formula, space group, theory, cohesive energy [eV/atom], theoretical density [g/cm3], spin-orbit-corrected formation energy per atom [eV/atom]
MgCeK2Te4, No. 10, r²SCAN+rVV10, 3.54, 4.54, -1.293